Computed values

## TiNbGeC (No. 186)
LDA results
formation energy per atom: -0.76 eV per atom

## zinc-blende GaBi
r2SCAN+rVV10 results
reflectance at a wavelength of 450 nm: 39 %
reflectance at a wavelength of 550 nm: 39 %
reflectance at a wavelength of 633 nm: 43 %
reflectance at a wavelength of 650 nm: 44 %